Q: What does r2SCAN+U give for LiUF5 [I41/a]?
A: The energy above hull (E_hull) is 0.0 meV atom⁻¹ and the crystal density is 6.28 g/cm³.

Q: What does r2SCAN + SOC give for Cs2TlGaF6 [No. 225]?
A: The electronic band gap at the r2SCAN+SOC level is 4.99 eV.

Q: What does HSE give for a (110) slab of CuAlTeS [No. 24] (CuAlS2 termination above CuAlTe2, from the bulk band edges)?
A: The surface ionisation energy is 5.73 eV.

Task: estimate the MS2 result for HoIr [No. 221].
Answer: lattice parameter a 3.360 Å
As measured, HoIr (Pm-3m) has a = 3.383 Å (CsCl type).

Q: What does the study of adsorption in HSE06 (starting from r2SCAN's structures) give for a (31-1) slab of Zr4Al2S [No. 12]?
A: The HSE06 ΔE_ads(H) is -1.28 eV.

Task: estimate the r2SCAN+rVV10 result for RbCd4AsP2 [R-3m].
Answer: band gap pressure coefficient 29.7 meV/GPa, calculated derivative of the band gap with respect to ln V -1.30 eV, calculated direct-gap volume deformation potential aV -1.30 eV and hydrostatic bulk modulus 44.0 GPa

Task: estimate the r²SCAN result for tetragonal samarium orthovanadate [No. 141].
Answer: square root of the per-axis mean-square displacement (MSD) of Sm at 298 K 0.069 Å, square root of the per-axis mean-square displacement (MSD) of V at 298 K 0.068 Å and square root of the per-axis mean-square displacement (MSD) of O at 298 K 0.098 Å

Task: estimate the r2SCAN+rVV10 result for BiSbCl [No. 12].
Answer: b-axis electron effective mass 0.19 m_e, electron effective mass me* at 4° to [10−1] 0.21 m_e and electron effective mass me* at 14° to [101] 0.50 m_e

Q: What does r²SCAN give for neutral V_{Al} in PaAlC2 [No. 156] (aluminum-rich environment)?
A: The formation energy E_f is 3.33 eV.

Q: What does M11 give for CuCd2GaS4 [No. 31]?
A: The strong-absorption onset (α = 10 μm⁻¹) is 7.179 eV, the R(589 nm) is 10.33 %, the index of refraction n for 589 nm light is 1.947, the index of refraction n for 193 nm light is 2.257 and the extinction coefficient at 193 nm is 0.000.

Q: What does r²SCAN give for BaZrGe2O7 [C2]?
A: The bulk-to-shear modulus ratio is 2.17, the longitudinal speed of sound is 5.92 km s⁻¹, the speed of sound (transverse waves) is 3.16 km s⁻¹, the average acoustic velocity is 3.53 km s⁻¹, the Debye temperature is 431 K and the minimum lattice contribution to the thermal conductivity is 1.1 W/(m K).

Task: estimate the r2SCAN+rVV10 shifted to the HSE06 gap result for Pb(SeH)I [No. 186].
Answer: long-wavelength index of refraction 2.44, clamped-ion dielectric permittivity ε(∞) 5.97, index of refraction n for 589 nm light 2.65, Δn(λ → ∞) 0.174, birefringence value (Δn) at λ = 589 nm 0.250 and photon energy hν at the 1 per micron onset of direct absorption 3.17 eV

Q: What does Meep, on r2SCAN+U with the gap of HSE06 give for CaVO2 [I41/amd]?
A: The wire-grid polarizer extinction ratio at 365 nm is 0.0 dB and the wire-grid polarizer transmittance at 365 nm is 96 %.

Q: What does r2SCAN+rVV10 give for NaAs [P21/c]?
A: The net magnetization is 0.00 μB per atom.

Q: What does r2SCAN+rVV10 give for C6H18N4O7S2 [No. 2]?
A: The N 2p orbital occupancy per atom is 2.7, the DOS-weighted average of E − E_VBM over occupied N 2p states is -5.84 eV, the S 3p orbital occupancy per atom is 1.4 and the DOS-weighted average of E − E_VBM over occupied S 3p states is -7.79 eV.

Q: What does r²SCAN give for Li3Y2AlS6 [No. 12]?
A: The me* at 2° from a is 0.35 m_e, the b-axis electron effective mass is 0.37 m_e and the electron m* at 2° relative to the a–b plane normal is 2.2 m_e.

Task: estimate the r2SCAN+rVV10 with HSE06 band edges result for F-43m CdS(100) on F-43m GaAs(100), fit 2 (remark: this method missed its lab check).
Answer: conduction-band edge of CdS above that of GaAs -0.39 eV

Task: estimate the r2SCAN+rVV10 result for the Pm-3m PrHg(111)/Pbcm PbO(100) interface (remark: this method failed a lab check: work of separation).
Answer: work of separation W_sep 0.774 J m⁻²

Task: estimate the r²SCAN result for Ba4YNb3O12 [Im-3m].
Answer: CIELAB lightness L* 34, CIE a* -7, colour coordinate b* -10 and CIELAB chroma C* 12

Task: estimate the r2SCAN+rVV10 shifted to the HSE06 gap result for Ba2SnBi2 [No. 36].
Answer: a-axis refractive index at 589 nm 4.31, refractive index n along [010] at λ = 589 nm 3.88 and refractive index nc at 589 nm 4.27

Q: What does r2SCAN + SOC give for electrons in Sc2O3 [R-3c]?
A: The thermoelectric power at 900 K and a carrier density of 1e+18 cm⁻³ is -872 uV/K, the thermoelectric power at 900 K and a carrier density of 1e+19 cm⁻³ is -674 uV/K, the thermoelectric power at 900 K and a carrier density of 1e+20 cm⁻³ is -475 uV/K and the thermoelectric power at 900 K and a carrier density of 1e+21 cm⁻³ is -278 uV/K.

Q: What does r²SCAN give for Mn2Ga5 [P4/mbm]?
A: The bulk modulus B0 is 84 GPa.

Task: estimate the r²SCAN result for NaGaCr2O8 [No. 12].
Answer: 11 component of the elastic stiffness tensor in Voigt notation 78.8 GPa, 12 component of the elastic stiffness tensor in Voigt notation 38.9 GPa, 13 component of the elastic stiffness tensor in Voigt notation 16.2 GPa, 22 component of the elastic stiffness tensor in Voigt notation 178 GPa, 23 component of the elastic stiffness tensor in Voigt notation 30.5 GPa and 33 component of the elastic stiffness tensor in Voigt notation 51.5 GPa

Task: estimate the r²SCAN result for a (110) slab of LaRhSi2 [No. 63] (La termination above Si).
Answer: displacement of surface lanthanum atoms away from the middle of the slab -0.19 Å